Computed values

Formula & Symmetry & System & Method & Result \\
\hline
La6Zn5Sn & #65 & - & r2SCAN meta-GGA & E_hull 41 meV per atom; cohesive energy of the solid 3.26 eV per atom; total density of states (TDOS) at EF 1.12 per eV per atom; bare Sommerfeld coefficient 31.7 mJ/(mol K²); crystallographic density Dx 6.45 g/cm3; SOC-corrected formation energy -0.413 eV per atom \\
YRuSi (010) & #62 & 4.3 Å film & PBEsol+DMFT & coefficient of the T-linear term in the electronic heat capacity 4.551 mJ/(mol K²) \\
Ga4Cr2O9 & #165 & - & r²SCAN+U & S_vib at 50 K 6 J/(mol K); S_vib at 100 K 38 J/(mol K); S_vib at 200 K 135 J/(mol K); S_vib at 298 K 230 J/(mol K); S_vib at 600 K 448 J/(mol K); S_vib at 1000 K 630 J/(mol K) \\
Cs2CuAmBr6 & #225 & - & r²SCAN+rVV10 & E_hull 16 meV per atom; cohesive energy of the solid 3.38 eV per atom; total density of states (TDOS) at EF 0.40 per eV per atom; bare Sommerfeld coefficient 9.5 mJ/(mol K²); crystallographic density Dx 5.28 g/cm3; SOC-corrected formation energy -1.663 eV per atom \\